First-principles data

compound  space group  theory  imaginary dielectric function ε_2 (interband only) at 0.5 eV  imaginary dielectric function ε_2 (interband only) at 0.75 eV  imaginary dielectric function ε_2 (interband only) at 1 eV  imaginary dielectric function ε_2 (interband only) at 1.25 eV  imaginary dielectric function ε_2 (interband only) at 1.5 eV  imaginary dielectric function ε_2 (interband only) at 2 eV
tetragonal Sr₃Ag₂  P4/mbm  r2SCAN meta-GGA  77  50  36  23  15  7.6